r2SCAN predicts that IrNi7Zn4 (#2) has a volume of the conventional unit cell of 138.4 Å³ and a number of formula units Z of 1.

MEAM (force field) gives Ti3Co5 (Cmmm) a cell volume V of 195.3 Å³ and a number of formula units Z of 2.

rVV10 gives Mo2WZrS6Te2 (Cm) a volume of the conventional unit cell (Z = 2) of 518.1 Å³.

r2SCAN predicts that NPZr3 (#63) has a unit cell volume of 321.4 Å³ and a number of atoms in the cell of 20.

r2SCAN+rVV10 predicts that As3CoMo2 (#194) has a unit cell volume (24 atoms) of 363.8 Å³ and a volume per atom of 15.16 Å³.

r2SCAN predicts that AuHf2V (#129) has a unit cell volume of 149.5 Å³ and a number of formula units Z of 2.

r2SCAN predicts that Co2Fe7 (#164) has a volume of the conventional unit cell (Z = 1) of 103.1 Å³.

r2SCAN gives LiNa2RbS2 (#99) a volume of the unit cell of 150.3 Å³ and a number of formula units Z of 1.

r2SCAN predicts that Li7ONTe (Imma) has a conventional cell volume (40 atoms) of 496.4 Å³.

HSE06 predicts that AsP3Th5 (#8) has a unit cell volume of 493.4 Å³ and a number of formula units Z of 2.

MACE-MPA-0 (machine-learned potential) predicts that Pb2SbNbO6 (P4/mmm) has a volume of the unit cell (Z = 1) of 148.2 Å³.

r2SCAN gives Cd2Pb2S3Se (#166) a cell volume (hexagonal axes) of 573.7 Å³ and a number of formula units Z of 3.